compound, space group, case, method, remark, result
BaCu2O4, Cmmm, -, r2SCAN+U, -, theoretical bandgap 1.22 eV
Hf3N2O3, Cm, "nitrogen-on-oxygen antisite, Wyck. 2a, frac. coords. 0.11 0 0.18", r2SCAN with HSE06 band edges, further charges may be stable, free-to-bound emission linewidth at room temperature (electron capture in charge state 0) 0.56 eV
Cl8H2KV, P-1, -, r2SCAN+rVV10, -, average second-order on-site IFC of K atoms 22 N/m; average second-order on-site IFC of V atoms 210 N/m; average second-order on-site IFC of H atoms 135 N/m; average second-order on-site IFC of Cl atoms 102 N/m
AlCu3Ga4Y2, P-4m2, -, DFT (r2SCAN), -, "number of 4d electrons per yttrium atom in filled states 2.1; yttrium 4d band centre (filled states only, Fermi level at zero) -2.34 eV; number of 3d electrons per copper atom in filled states 9.7; copper 3d band centre (filled states only, Fermi level at zero) -3.49 eV; number of 4s electrons per gallium atom in filled states 1.1; gallium 4s band centre (filled states only, Fermi level at zero) -6.82 eV"